Computed values

Calculations on the XPS Ru 3d5/2 signal of SrRu2O6 (P-31m) with hybrid DFT (HSE06) yield a binding energy E_B (E_VBM = 0) of 280.54 eV.

Calculations on Th2NiB10(010) surface (Pbam) (terminated by 2 B over Th) with DFT (r2SCAN) yield a vacuum work function of 3.1 eV.

Calculations on Ba2CrO5 (C2/m) with DFT (r2SCAN) (remark: elastically unstable) yield a 44 component of the elastic stiffness tensor in Voigt notation of -2.1 GPa, a 55 component of the elastic stiffness tensor in Voigt notation of 21.4 GPa, a 66 component of the elastic stiffness tensor in Voigt notation of 17.8 GPa, a 15 component of the elastic stiffness tensor in Voigt notation of 5.6 GPa, a 25 component of the elastic stiffness tensor in Voigt notation of 2.6 GPa and a 35 component of the elastic stiffness tensor in Voigt notation of -12.6 GPa.

Calculations on Ba2PtSe (P4/mmm) with r²SCAN+rVV10 yield a m_h (∥ ab) of 0.35 mₑ and a hole effective mass along the c axis of 0.62 mₑ.

Calculations on a S-on-Hg antisite in HgBeS2 (Pna2_1) with hybrid DFT (HSE06) (remark: further charges may be stable) yield a (+/2+) defect level above the top of the valence band of 0.12 eV, a (+/2+) defect level below the bottom of the conduction band of 2.45 eV, a (0/+) defect level above the top of the valence band of 0.65 eV, a (0/+) defect level below the bottom of the conduction band of 1.93 eV, a (2-/0) defect level above the top of the valence band of 1.71 eV and a (2-/0) defect level below the bottom of the conduction band of 0.86 eV.

With r²SCAN+rVV10, we obtain for Th2Se3 (R-3m) a ρ of 7.77 g/cm³, an energy above the convex hull of competing phases of 158 meV per atom, a cohesive energy E_c of 5.98 eV atom⁻¹ and a DOS(E_F) of 0.48 per eV per atom.

With DFT-PBEsol, we obtain for a substitutional Re impurity at the Cu site in chalcopyrite CuAlTe2 (1/10 substitution) a total spin magnetic moment of the cell of 2 μB and a largest atomic spin magnetic moment of 0.898 μB.

With SevenNet-l3i5 (machine-learned potential), we obtain for In4AsBi3 (R3m) a bulk modulus K of 40 GPa.

With r²SCAN with HSE06 band edges, we obtain for the LaIr2/GaN(10-10) interface (remark: this method failed its lab check) an n-type barrier height of 1.51 eV and a p-type barrier height of 1.64 eV.

Calculations on tetragonal MoO2(101)/orthorhombic AlGaN2(100) [wurtzite (11-20)] with r²SCAN+rVV10 yield a smallest cross-interface atomic separation of 1.77 Å and an interface dipole potential of -0.44 eV.

With r²SCAN+D3(BJ), we obtain for a two-dimensional (2D) nanosheet of YTeBr (Pmmn) (number of layers: 1) a computed bandgap energy of 1.7 eV.

Calculations on CsFeF6 (R-3m) with DFT (r2SCAN) yield an enthalpy of formation of -2.4 eV atom⁻¹.